Formula; Symmetry; Functional; Result
Sr₅Cu₂N₄; P4/ncc, #130; r²SCAN; unit cell volume (Z = 4) 930.6 Å³
YIn3; P63/mmc; r²SCAN; "conventional cell volume (8 atoms) 197.7 Å³; volume per atom 24.71 Å³"
BaSrCuSi₂O₇; P2₁, #4; GGA-PBEsol; "volume of the unit cell 344.9 Å³; number of atoms in the cell 24"
FeNiB₂; Pmc2₁, #26; LDA; volume of the unit cell (Z = 2) 59.68 Å³
TbNbO₄; P2/c, #13; r²SCAN; "volume of the unit cell 178.8 Å³; number of formula units Z 2; volume per atom 14.90 Å³"
In₃Ga₃Se₄Te₂; Cm, #8; r²SCAN+D3(BJ); "cell volume (24 atoms) 703.9 Å³; volume per atom 29.33 Å³"
KFeSe2; C2/c; r²SCAN+rVV10; cell volume V (Z = 16) 1748 Å³
ScBeSi; P4/nmm, #129; r²SCAN; "volume of the unit cell 88.50 Å³; number of atoms in the cell 6; volume per atom 14.75 Å³"